## tetragonal Nb2Zn in I4/mcm
PET-OMat-S (machine-learned potential) results
lowest optical phonon frequency at Γ (imaginary shown as negative): 83.77 cm-1

## tetragonal perovskite PbTiO3, biaxially strained by +4.5% in the (110) plane
PBEsol results
energy relative to the unstrained structure: 27.26 meV atom⁻¹
average in-plane normal stress (+ tensile, − compressive): 7.205 GPa

## columbite-type ZnV2O6
r2SCAN results
magnitude of the V quadrupole coupling constant: 5.57 MHz
highest-frequency V NQR line: 1.18 MHz

## orthorhombic Ca2NiRhGe4 in Amm2
r2SCAN results
modulus of rigidity (G): 34.3 GPa
elastic modulus: 89.5 GPa
Poisson ratio: 0.30
D_calc: 5.99 g/cm^3
bulk modulus (K): 70.2 GPa
A_U: 1.2